Calculated properties

MnTi4(PO4)6 in R-3, (0001) surface, ending in Ti over 3 O; r²SCAN+U; perpendicular relaxation of the outermost titanium atoms away from the slab's central plane: -1.57 Å
CoPt8(110) surface in I4/mmm, terminated by 3 Pt over CoPt2; r²SCAN; perpendicular relaxation of the outermost platinum atoms away from the slab's central plane: -0.05 Å
β-Cu2V2O7 in C2/c, (001) surface, ending in Cu over O; r²SCAN; perpendicular relaxation of the outermost copper atoms away from the slab's central plane: -0.89 Å
SrGd2O4(001) surface in Pnma, terminated by O over O and Sr; r²SCAN; perpendicular relaxation of the outermost oxygen atoms away from the slab's central plane: -0.23 Å
Ca3Pd2(10-11) surface in R-3, terminated by Pd over Ca; r²SCAN; perpendicular relaxation of the outermost palladium atoms away from the slab's central plane: -0.22 Å
U2SbN2(001) surface in I4/mmm, terminated by a half layer of Sb over U; r²SCAN; perpendicular relaxation of the outermost antimony atoms away from the slab's central plane: -0.24 Å
A15 Nb3Au(100) surface, terminated by a half layer of Nb over Nb2Au; r²SCAN; perpendicular relaxation of the outermost niobium atoms away from the slab's central plane: -0.20 Å
Sc5ZrIn6 in Immm, (123) surface, ending in Sc5ZrIn6 over Sc5ZrIn6; r²SCAN; perpendicular relaxation of the outermost scandium atoms away from the slab's central plane: -0.02 Å; perpendicular relaxation of the outermost indium atoms away from the slab's central plane: 0.09 Å; perpendicular relaxation of the outermost zirconium atoms away from the slab's central plane: -0.16 Å
strontium tetraborate(010) surface in Pmn2_1, terminated by 2 O over 2 B and SrO; r²SCAN; perpendicular relaxation of the outermost oxygen atoms away from the slab's central plane: -0.10 Å
Ti3MoC4 in R-3m, (01-18) surface, ending in Ti3MoC4 over Ti3MoC4; r²SCAN; perpendicular relaxation of the outermost titanium atoms away from the slab's central plane: -0.09 Å; perpendicular relaxation of the outermost carbon atoms away from the slab's central plane: 0.03 Å; perpendicular relaxation of the outermost molybdenum atoms away from the slab's central plane: -0.18 Å
MgCdZn2Se4(102) surface in I-42m, terminated by MgCdZn2Se4 over MgCdZn2Se4; r²SCAN+rVV10; perpendicular relaxation of the outermost selenium atoms away from the slab's central plane: 0.16 Å; perpendicular relaxation of the outermost cadmium atoms away from the slab's central plane: -0.46 Å; perpendicular relaxation of the outermost zinc atoms away from the slab's central plane: -0.51 Å; perpendicular relaxation of the outermost magnesium atoms away from the slab's central plane: -0.40 Å
eta carbide (Fe2C), (110)-oriented surface, terminated by Fe over Fe and 2 C; r²SCAN; perpendicular relaxation of the outermost iron atoms away from the slab's central plane: -0.04 Å
Ca2VN3(010) surface in C2/c, terminated by 2 Ca over 2 N; r²SCAN; perpendicular relaxation of the outermost calcium atoms away from the slab's central plane: -0.18 Å
Ca4Pt3Au in P4/mmm, (101) surface, ending in half a plane of PtAu over 2 Ca; r²SCAN; perpendicular relaxation of the outermost platinum atoms away from the slab's central plane: -0.38 Å; perpendicular relaxation of the outermost gold atoms away from the slab's central plane: -0.35 Å
Sc3Sb2Se in Immm, (011) surface, ending in half a plane of Se over Sc; r²SCAN; perpendicular relaxation of the outermost selenium atoms away from the slab's central plane: -0.09 Å
SmCuO2 in R-3m, (01-15) surface, ending in half a plane of Cu over SmO2; r²SCAN; perpendicular relaxation of the outermost copper atoms away from the slab's central plane: -1.09 Å
cubic strontium molybdate(IV), (210)-oriented surface, terminated by a half layer of SrO over MoO2; r²SCAN; perpendicular relaxation of the outermost strontium atoms away from the slab's central plane: -0.28 Å; perpendicular relaxation of the outermost oxygen atoms away from the slab's central plane: -0.12 Å
antiperovskite Co3InN(111) surface, terminated by a half layer of N over Co3In; r²SCAN; perpendicular relaxation of the outermost nitrogen atoms away from the slab's central plane: -0.13 Å
Rb2SiAs2(010) surface in Ibam, terminated by Rb over As; r²SCAN+rVV10; perpendicular relaxation of the outermost rubidium atoms away from the slab's central plane: 0.03 Å
Co(VO)2(PO4)2(10-1) surface in P2_1/c, terminated by V over 2 O; r²SCAN+U; perpendicular relaxation of the outermost vanadium atoms away from the slab's central plane: -0.19 Å
Sc4Sb3Se(110) surface in Cmmm, terminated by a half layer of SbSe over 2 Sc; r²SCAN; perpendicular relaxation of the outermost selenium atoms away from the slab's central plane: -0.18 Å; perpendicular relaxation of the outermost antimony atoms away from the slab's central plane: 0.15 Å
Ti3Bi2(10-11) surface in R-3m, terminated by Bi over Ti; r²SCAN; perpendicular relaxation of the outermost bismuth atoms away from the slab's central plane: 0.02 Å
MnFe2Ge2(100) surface in Pmma, terminated by a half layer of MnFe over FeGe2; r²SCAN; perpendicular relaxation of the outermost manganese atoms away from the slab's central plane: -0.02 Å; perpendicular relaxation of the outermost iron atoms away from the slab's central plane: -0.27 Å
HfZr5N5(010) surface in C2/m, terminated by HfZr5N5 over HfZr5N5; r²SCAN; perpendicular relaxation of the outermost hafnium atoms away from the slab's central plane: -0.16 Å; perpendicular relaxation of the outermost zirconium atoms away from the slab's central plane: -0.09 Å; perpendicular relaxation of the outermost nitrogen atoms away from the slab's central plane: 0.06 Å
tellurium dioxide(10-1) surface in P-1, terminated by O over Te; r²SCAN+rVV10; perpendicular relaxation of the outermost oxygen atoms away from the slab's central plane: 0.00 Å
Y5Pd2In4(100) surface in Pbam, terminated by Y over In; r²SCAN; perpendicular relaxation of the outermost yttrium atoms away from the slab's central plane: -0.36 Å
potassium tritelluride(210) surface in Pnma, terminated by KTe over Te; r²SCAN+rVV10; perpendicular relaxation of the outermost tellurium atoms away from the slab's central plane: 0.05 Å; perpendicular relaxation of the outermost potassium atoms away from the slab's central plane: -0.12 Å
Gd6BiO12(0001) surface in R-3, terminated by 3 O over 3 O and 3 Gd; r²SCAN; perpendicular relaxation of the outermost oxygen atoms away from the slab's central plane: -0.11 Å
ScPtSi in Pnma, (001) surface, ending in Sc over PtSi; r²SCAN; perpendicular relaxation of the outermost scandium atoms away from the slab's central plane: -0.27 Å
Sc4As3Te(0001) surface in P6_3/mmc, terminated by a half layer of Te over Sc; r²SCAN; perpendicular relaxation of the outermost tellurium atoms away from the slab's central plane: -0.02 Å
Co5B16(001) surface in Pmma, terminated by B (out of 3 B) over B, 2 Co, a half layer of B, 2 B, 4 B, 2 B (out of 3 B) and 2 B; r²SCAN; perpendicular relaxation of the outermost boron atoms away from the slab's central plane: -0.41 Å
ErPtSb(110) surface in F-43m, terminated by ErPtSb over ErPtSb; r²SCAN; perpendicular relaxation of the outermost erbium atoms away from the slab's central plane: -0.04 Å; perpendicular relaxation of the outermost platinum atoms away from the slab's central plane: -0.21 Å; perpendicular relaxation of the outermost antimony atoms away from the slab's central plane: 0.15 Å